* Ag<sub>2</sub>BeSnS<sub>4</sub> in No. 82, Vac<sub>Ag</sub>, site 2a at 0 0 0: r2SCAN with HSE06 band edges acceptor level (1−/0) above E<sub>v</sub> 0.12 eV, acceptor level (1−/0) below E<sub>c</sub> 1.96 eV
* TlTaS<sub>3</sub> in No. 62, Pb<sub>Tl</sub>: HSE06 hybrid DFT donor level (0/1+) above E<sub>v</sub> 1.09 eV, donor level (0/1+) below E<sub>c</sub> 0.00 eV
* RbGe3As3 in Pnma, Sn on As's site, site 4c at 0.04 0.25 0.87: r2SCAN+rVV10 with HSE06 band edges acceptor level (1−/0) above E<sub>v</sub> 0.06 eV, acceptor level (1−/0) below E<sub>c</sub> 1.16 eV
* zinc orthosilicate phase II, P<sub>Si</sub>: DD-RSH-CAM donor level (0/1+) above E<sub>v</sub> 6.76 eV, donor level (0/1+) below E<sub>c</sub> 0.06 eV
* Ba<sub>2</sub>ZnBi<sub>2</sub> in No. 72, Bi<sub>Zn</sub>: r2SCAN+rVV10 with HSE06 band edges transition level (1−/1+) above E<sub>v</sub> 0.23 eV, transition level (1−/1+) below E<sub>c</sub> 0.32 eV
* chalcopyrite silver gallium disulfide, Vac<sub>S</sub>: HSE06 hybrid DFT transition level (0/2+) above E<sub>v</sub> 0.83 eV, transition level (0/2+) below E<sub>c</sub> 1.45 eV, acceptor level (1−/0) above E<sub>v</sub> 1.89 eV, acceptor level (1−/0) below E<sub>c</sub> 0.39 eV
* rhombohedral lanthanum gallium oxide in No. 167, Cl<sub>O</sub>: HSE06 hybrid DFT donor level (0/1+) above E<sub>v</sub> 5.47 eV, donor level (0/1+) below E<sub>c</sub> 0.00 eV
* MgSiP<sub>2</sub> (magnesium silicon diphosphide) in No. 33, P<sub>Si</sub>: r2SCAN with HSE06 band edges (remark: further charges may be stable) transition level (1−/1+) above E<sub>v</sub> 1.79 eV, transition level (1−/1+) below E<sub>c</sub> 0.75 eV
* pseudowollastonite-type BaGeO3 in C2/c, K on Ba's site, site 4c at 0.25 0.25 0: r2SCAN with HSE06 band edges (remark: further charges may be stable) acceptor level (1−/0) above E<sub>v</sub> 1.52 eV, acceptor level (1−/0) below E<sub>c</sub> 3.89 eV
* chalcopyrite BeSnP<sub>2</sub>, Pr<sub>Sn</sub>: r2SCAN with HSE06 band edges (remark: further charges may be stable; 4f levels left out) acceptor level (1−/0) above E<sub>v</sub> 0.30 eV, acceptor level (1−/0) below E<sub>c</sub> 1.34 eV
* Ba<sub>2</sub>SrAs<sub>4</sub> in No. 43, O<sub>As</sub>, site 16b at 0.09 0.33 1.0: HSE06 hybrid DFT transition level (1−/1+) above E<sub>v</sub> 0.71 eV, transition level (1−/1+) below E<sub>c</sub> 0.47 eV
* amorphous lanthanum-oxygen (40 at.% La and 60 at.% O), Ca<sub>i</sub>, mean over sites: r2SCAN meta-GGA (remark: the same calculation in HSE06 failed its lab check; a learned potential made the glass) double donor level (1+/2+) above E<sub>v</sub> 3.23 eV, donor level (0/1+) above E<sub>v</sub> 3.51 eV, transition level (0/2+) above E<sub>v</sub> 3.37 eV
* Li3BN2 in P21/c, Ce on Li's site, site 4e at 0.25 0.52 0.5: r2SCAN with HSE06 band edges (remark: further charges may be stable) transition level (2−/0) above E<sub>v</sub> 4.08 eV, transition level (2−/0) below E<sub>c</sub> 0.62 eV
* BiRuSe in No. 14, P<sub>Se</sub>: HSE06 hybrid DFT (remark: further charges may be stable) transition level (1−/1+) above E<sub>v</sub> 0.19 eV, transition level (1−/1+) below E<sub>c</sub> 0.75 eV
* Ba3Ti2O7 in Fmm2, Al on Ti's site: r2SCAN with HSE06 band edges acceptor level (1−/0) above E<sub>v</sub> 0.94 eV, acceptor level (1−/0) below E<sub>c</sub> 2.93 eV
* MgZn7Se8 in F-43m, Zn on Se's site, site 16e at 0.63 0.63 0.63: HSE06 hybrid DFT double donor level (1+/2+) above E<sub>v</sub> 1.52 eV, double donor level (1+/2+) below E<sub>c</sub> 0.97 eV, donor level (0/1+) above E<sub>v</sub> 1.75 eV, donor level (0/1+) below E<sub>c</sub> 0.74 eV, acceptor level (1−/0) above E<sub>v</sub> 2.37 eV, acceptor level (1−/0) below E<sub>c</sub> 0.12 eV
* K6Si2O7 in P21/c, Al on Si's site: HSE06 hybrid DFT (remark: further charges may be stable) acceptor level (1−/0) above E<sub>v</sub> 1.47 eV, acceptor level (1−/0) below E<sub>c</sub> 3.79 eV
* orthorhombic dicalcium germanide, La<sub>Ca</sub>, site 4c at 0.02 0.25 0.18: HSE06 hybrid DFT donor level (0/1+) above E<sub>v</sub> 0.74 eV, donor level (0/1+) below E<sub>c</sub> 0.00 eV
* Sr<sub>3</sub>Ta<sub>6</sub>Si<sub>4</sub>O<sub>26</sub> in No. 189, Ti<sub>Ta</sub>: r2SCAN with HSE06 band edges acceptor level (1−/0) above E<sub>v</sub> 1.30 eV, acceptor level (1−/0) below E<sub>c</sub> 3.41 eV
* AgZn<sub>2</sub>GaO<sub>4</sub> in No. 121, F<sub>O</sub>: r2SCAN with HSE06 band edges donor level (0/1+) above E<sub>v</sub> 1.62 eV, donor level (0/1+) below E<sub>c</sub> 0.03 eV
* B1 lead monotelluride, Bi<sub>Pb</sub>: r2SCAN+rVV10 with HSE06 band edges (remark: further charges may be stable) donor level (0/1+) above E<sub>v</sub> 1.15 eV, donor level (0/1+) below E<sub>c</sub> 0.00 eV
* Al<sub>8</sub>SbAs<sub>7</sub> in No. 216, As<sub>Al</sub>, site 16e at 0.13 0.13 0.13: HSE06 hybrid DFT double donor level (1+/2+) above E<sub>v</sub> 0.55 eV, double donor level (1+/2+) below E<sub>c</sub> 1.14 eV, donor level (0/1+) above E<sub>v</sub> 0.94 eV, donor level (0/1+) below E<sub>c</sub> 0.76 eV
* CuMg<sub>2</sub>GaS<sub>4</sub> in No. 121, Co<sub>Mg</sub>: r2SCAN with HSE06 band edges (remark: further charges may be stable) acceptor level (1−/0) above E<sub>v</sub> 2.49 eV, acceptor level (1−/0) below E<sub>c</sub> 0.47 eV
* CuMg<sub>2</sub>GaSe<sub>4</sub> in No. 121, Vac<sub>Se</sub>: HSE06 hybrid DFT transition level (0/2+) above E<sub>v</sub> 0.85 eV, transition level (0/2+) below E<sub>c</sub> 1.36 eV
* LiAlGe in F-43m, Mg on Li's site: HSE06 hybrid DFT donor level (0/1+) above E<sub>v</sub> 0.40 eV, donor level (0/1+) below E<sub>c</sub> 0.01 eV
* CaO<sub>2</sub> (calcium dioxide) in No. 15, C<sub>O</sub>: r2SCAN with HSE06 band edges (remark: further charges may be stable) transition level (0/2+) above E<sub>v</sub> 1.01 eV, transition level (0/2+) below E<sub>c</sub> 4.16 eV
* BiIn<sub>2</sub>Se<sub>4</sub> in No. 126, Sb<sub>Se</sub>: HSE06 hybrid DFT (remark: further charges may be stable) transition level (1+/3+) above E<sub>v</sub> 0.39 eV, transition level (1+/3+) below E<sub>c</sub> 1.90 eV, donor level (0/1+) above E<sub>v</sub> 0.50 eV, donor level (0/1+) below E<sub>c</sub> 1.80 eV, acceptor level (1−/0) above E<sub>v</sub> 0.72 eV, acceptor level (1−/0) below E<sub>c</sub> 1.58 eV
* Ca<sub>4</sub>GeP<sub>4</sub> in No. 137, Ca<sub>Ge</sub>: DD-RSH-CAM transition level (0/2+) above E<sub>v</sub> 0.45 eV, transition level (0/2+) below E<sub>c</sub> 0.51 eV, transition level (2−/0) above E<sub>v</sub> 0.64 eV, transition level (2−/0) below E<sub>c</sub> 0.32 eV
* Ge(SO<sub>3</sub>)<sub>2</sub> in No. 14, Al<sub>Ge</sub>: r2SCAN with HSE06 band edges (remark: further charges may be stable) acceptor level (1−/0) above E<sub>v</sub> 2.18 eV, acceptor level (1−/0) below E<sub>c</sub> 2.89 eV
* SrCa<sub>8</sub>As<sub>6</sub> in No. 148, Li<sub>Ca</sub>, site 18f at 0.0 0.34 0.78: r2SCAN+rVV10 with HSE06 band edges acceptor level (1−/0) above E<sub>v</sub> 0.04 eV, acceptor level (1−/0) below E<sub>c</sub> 2.01 eV
* β-trisilicon tetranitride, nearest-neighbor Al<sub>Si</sub>–Hf<sub>Si</sub> pair: r2SCAN meta-GGA (remark: some electrons of Al_Si–Hf_Si(-2) may be the host's own) double acceptor level (2−/1−) above E<sub>v</sub> 4.57 eV
* Ca<sub>2</sub>Bi<sub>2</sub>Se<sub>5</sub> in No. 164, Bi<sub>i</sub>: r2SCAN+rVV10 with HSE06 band edges (remark: further charges may be stable) transition level (1−/3+) above E<sub>v</sub> 1.38 eV, transition level (1−/3+) below E<sub>c</sub> 0.06 eV